Computed values

Fe8Co2SnGe (space group I4/mmm) was studied in LDA, where its net magnetization equals 1.7 μB per atom.